Computed values

Formula, Symmetry, Method, Result
Au₅Pd₂Zn, No. 139, MACE-MPA-0 (machine-learned potential), unit-cell volume (16 atoms) 270.2 Å³
Rh₂Sn, No. 62, PET-OMAD-S (machine-learned potential), cell volume 185.4 Å³; number of formula units Z 4